According to r2SCAN, NbMnAs (space group Pnma) has a unit cell volume of 180.4 Å³, a number of formula units Z of 4 and a volume per atom of 15.03 Å³.

At the LDA level, chromous chloride (CrCl2) (space group Pnn2) shows a unit cell volume of 114.8 Å³ and a number of atoms in the cell of 6.

At the WC level, Cd2PbGeAs4 (space group I-4) shows a unit cell volume (Z = 2) of 443.5 Å³ and a volume per atom of 27.72 Å³.

At the EAM (force field) level, Co6Pd3PtNi6 (space group Fmm2) shows a unit cell volume (Z = 4) of 767.9 Å³.

At the r2SCAN level, Sr2MgNSb (space group P4/mmm) shows a unit cell volume (Z = 1) of 121.3 Å³.

At the WC level, trizirconium tetranitride (Zr3N4) (space group Fd-3m) shows a unit cell volume of 755.6 Å³ and a number of formula units Z of 8.

At the r2SCAN level, Ti2TeS2 (space group P21/m) shows a unit cell volume (10 atoms) of 203.0 Å³.

According to HISS, LaCuOTe (space group P4/nmm) has a unit cell volume of 164.6 Å³ and a number of atoms in the cell of 8.